- TiNiAl<sub>5</sub> [No. 8]: DFT-PBEsol volume of the conventional unit cell (Z = 2) 211.6 Å³, volume per atom 15.12 Å³
- VF<sub>3</sub> [No. 204]: DFT (r2SCAN) volume of the conventional unit cell 415.0 Å³, number of atoms in the cell 32
- WMoRuCo<sub>5</sub> [No. 5]: DFT-PBEsol volume of the conventional unit cell (Z = 6) 557.3 Å³
- Nb3WO8 [P2/m]: DFT-PBE volume of the conventional unit cell 141.7 Å³, number of atoms in the cell 12